First-principles data

Crystal	Symmetry	Theory	Energy above the convex hull [meV/atom]	Atomisation energy per atom [eV per atom]	DOS at E_F [per eV per atom]	γ_bare [mJ/(mol K²)]	Density ρ [g/cm^3]	Formation energy with SOC [eV per atom]
Y4AuS2 (yttrium gold sulfide)	Cmcm	r²SCAN	2	5.30	0.44	7.28	6.05	-1.627
V-Pt-Ga compound V6PtGa5	Immm	r²SCAN	0.0	4.42	0.35	9.8	8.22	-0.422
Ta-Ni-Zn compound TaNi5Zn4	P4/mmm	r²SCAN	34	3.95	0.42	10.0	10.13	-0.239
YNi4Sn6	I-42m	r²SCAN	89	4.09	0.46	12.0	8.06	-0.242